Calculated properties

We ran r²SCAN+rVV10 on Ru2P3 [C2/m] and found that its unit-cell volume is 288.0 Å³ and its number of atoms in the cell is 20. When Hg3SSe2 [Cc, no. 9] is calculated with HSE06, the unit-cell volume is 678.7 Å³, the number of formula units Z is 4 and the volume per atom is 28.28 Å³.